DFT-PBEsol predicts that antimony at the germanium position in MgCaGe in P4/nmm, No. 129 (1 out of 8) has a ΔE_sub of -0.23 eV.
vdW-DF3-opt1 gives tin at the gallium position (4-fold site) in Al4Ga2N3P3 in P3m1, No. 156 (1 out of 8) (remark: doubtful) a ΔE_sub of 1.70 eV.